{"compound": "AlMg3", "space_group": "I4/mmm, No. 139", "method": "r2SCAN meta-GGA", "atomic volume [A^3/atom]": 21}